Calculated properties

r²SCAN run on Cs3K2ScF9 (space group P-3m1, trigonal) finished: unit-cell volume (Z = 1) = 310.2 Å³, volume per atom = 20.68 Å³